crystal, symmetry, system, method, remark, result
HfCrCo4, F-43m, -, r2SCAN + SOC, -, spin magnetisation 1.45 T
MoN (molybdenum mononitride), "P3m1, No. 156", "Sb dopant on a Mo site, 1 out of 18", PET-OMat-S (machine-learned potential), -, substitution energy 4.29 eV
a-GeAsSeS (atomic ratio Ge:As:Se:S = 31:22:21:26), -, -, r2SCAN+rVV10, a learned potential made the glass; this method failed its lab check; its conductivities tend to be low, Allen-Feldman thermal conductivity at 300 K 0.188 W/(m K); thermal diffusivity at 300 K 0.129 mm²/s
La₄BiO₄I, "C2/m, No. 12", -, r2SCAN, -, volume 23.2 Å³ per atom